Simulation summary

[DFT-HSE06] InKSe2 (No. 166): volume of the unit cell (hexagonal axes, Z = 3) = 328.7 Å³, volume per atom = 27.39 Å³
[DFT-PBEsol] Cs2F5Ni (No. 123): volume of the unit cell = 163.0 Å³, number of atoms in the cell = 8
[DFT-r2SCAN] Au2Zn (No. 139): volume of the unit cell = 97.50 Å³, number of atoms in the cell = 6
[r2SCAN+U] AlCe2O6V (No. 14): volume of the unit cell (Z = 2) = 228.4 Å³
[MACE-MPA-0 (machine-learned potential)] ordered Zn0.25Cd0.75Te (No. 215): volume of the unit cell = 279.4 Å³, number of atoms in the cell = 8, volume per atom = 34.92 Å³
[PET-OMat-S (machine-learned potential)] AgAuIn8Ni2 (No. 89): volume of the unit cell = 250.0 Å³, number of atoms in the cell = 12
[r2SCAN+rVV10] Pb27Sn8Te36Ti (No. 25): volume of the unit cell = 2411 Å³, number of formula units Z = 1
[HSEsol] Na2CdAl2Te5 (C2): volume of the unit cell (20 atoms) = 674.6 Å³